1. (NH₄)₂Fe₃(P₂O₇)₂·2H₂O (P2₁/c, no. 14): r2SCAN+U+rVV10 maximum spin moment within an atomic sphere 3.52 μB, mean spin splitting ⟨ΔE_s⟩ of the filled bands (topmost 1 eV) 0.001 eV, average spin splitting in the lowest 1 eV of unoccupied states 0.007 eV, min E(other magnetic orders) − min E(altermagnetic orders) 0.0 meV per magnetic atom